DFT results

| crystal | symmetry | case | method | average lattice thermal conductivity at room temperature from the Boltzmann transport equation (PBEsol) [W m⁻¹ K⁻¹] | lattice thermal conductivity along the least conductive direction at room temperature (BTE, PBEsol) [W m⁻¹ K⁻¹] | lattice thermal conductivity anisotropy κ_max/κ_min at room temperature (PBEsol, BTE) | mean relative phonon linewidth at room temperature (BTE, PBEsol) [%] | fraction of lattice thermal conductivity due to wave-like tunneling at room temperature from the Boltzmann transport equation with PBEsol [%] |
|---|---|---|---|---|---|---|---|---|
| AsCsO6W | Fddd | temperature: 300 | Boltzmann equation in PBEsol | 0.78 | 0.59 | 1.61 | 6.6 | 48 |